Calculated properties

Task: estimate the MACE-MPA-0 (machine-learned potential) result for orthorhombic TeSO4 [Ima2, orthorhombic].
Answer: unit-cell volume 383.6 Å³ and number of atoms in the cell 24